According to r2SCAN, LaPd7P2 (I4/mmm) has a volume-normalised absorption cross-section of a small spherical particle in water over 400–700 nm of 14 μm²/μm³ and a volume-normalised absorption cross-section of a small spherical particle in water over 700–1350 nm of 7.4 μm²/μm³.